With r²SCAN, we obtain for Al3La6S14 (P3, #143) (remark: metallic, and in good metals electrons carry most of the heat) a Pugh's ratio B/G of 2.26, a longitudinal wave velocity of 4.84 km s⁻¹, a v_t of 2.55 km s⁻¹, an average elastic wave velocity v_m of 2.85 km s⁻¹, a Debye temperature of 296 K and a theoretical minimum κ_L of 0.67 W/(m K). Calculations on C26H22CuN8O12 (P-1, #2) with r2SCAN+rVV10 yield a volume per atom of 9.6 Å^3/atom. With r²SCAN, we obtain for GaInAuZr (Pmmm, #47) a Zr 4d contribution to N(E_F) in states per eV per Zr atom of 0.75, an Au 5d contribution to N(E_F) in states per eV per Au atom of 0.097, an In 5s contribution to N(E_F) in states per eV per In atom of 0.015, an In 5p contribution to N(E_F) in states per eV per In atom of 0.18, a Ga 4s contribution to N(E_F) in states per eV per Ga atom of 0.013 and a Ga 4p contribution to N(E_F) in states per eV per Ga atom of 0.12. With r2SCAN+rVV10, we obtain for a cubic C(100)/ZrOS(100) junction a minimum atom–atom distance between film and substrate of 1.41 Å. Calculations on InY2RbS4 (P-6m2, #187) with WC (remark: doubtful) yield an average electron effective mass of 0.77 m₀. Calculations on a randomly substituted solid solution of (In0.75Lu0.25)2O3 (Ia-3, #206) with r²SCAN yield a mean separation between nearest-neighbor indium and oxygen atoms of 2.20 Å and a mean separation between nearest-neighbor lutetium and oxygen atoms of 2.22 Å. With HSE, we obtain for ScBiO4 (Cmmm, #65) an electronic dielectric constant of 4.79, an optical refractive index of 2.19, a birefringence of 0.267, a below-gap reflectance of 0.139 and an electronic polarizability of 10.3 Å³ per formula unit. Calculations on Pt5GeAs (P4/mmm, #123) with r²SCAN yield a G of 19.3 GPa, an E of 56.2 GPa, a Poisson ratio of 0.45, a D_calc of 16.7 g cm⁻³, an incompressibility K of 201 GPa and an A^U of 21. Calculations on PtRh2Ge4 (C2/m, #12) with r²SCAN (remark: metallic, and in good metals electrons carry most of the heat) yield a Pugh's ratio B/G of 2.14, a longitudinal wave velocity of 4.81 km s⁻¹, a v_t of 2.58 km s⁻¹, an average elastic wave velocity v_m of 2.88 km s⁻¹, a Debye temperature of 338 K and a theoretical minimum κ_L of 0.86 W/(m K). Calculations on zirconium(II) chloride (ZrCl2) (P6_3/mmc, #194) with HSE06+D3 yield a net magnetization of 0.00 μ_B/atom. Calculations on C22H18Cr2HgO10 (P-1) with HSE yield a computed E_g (direct) of 3.41 eV, a computed band gap including spin-orbit coupling of 3.43 eV and a computed smallest direct gap including spin–orbit coupling (SOC) of 3.45 eV. Calculations on Cu2EuCaSb2 (P-3m1, #164) with r²SCAN yield a distance between the nearest copper and antimony atoms of 2.57 Å, a distance between the nearest calcium and copper atoms of 3.29 Å and a distance between the nearest europium and antimony atoms of 3.35 Å. With r2SCAN+rVV10, we obtain for GaHg2CuTe4 (I-42m, #121) a D_calc of 7.08 g cm⁻³, an E_hull (compound itself excluded from the hull) of 13 meV/atom and a cohesive energy E_c of 2.56 eV/atom. Calculations on C10H8N2S (P-1, #2) with r2SCAN+rVV10 yield a Pugh's ratio B/G of 1.86, a longitudinal wave velocity of 3.82 km s⁻¹, a v_t of 2.14 km s⁻¹, an average elastic wave velocity v_m of 2.38 km s⁻¹, a Debye temperature of 329 K and a theoretical minimum κ_L of 0.97 W/(m K). With r2SCAN and r2SCAN+rVV10, we obtain for hexagonal CsCdCl3 (P63/mmc) an ε_s of 8.5. Calculations on MoW2Se6 (P3m1, #156) with r²SCAN yield a Kurtz–Perry effective second-harmonic generation coefficient d_KP of 1.41 pm/V, a maximum SHG coefficient d for parallel pump and harmonic polarizations of 2.10 pm/V and a Miller coefficient of 0.001 pm/V.